Simulation summary

## LiCd2Te2F13 (P1)
r2SCAN+D4 results
net spin moment: 0.0 Bohr magnetons per atom

## RbBr3 (C2/m)
r2SCAN+rVV10 results
net spin moment: 0.0 Bohr magnetons per atom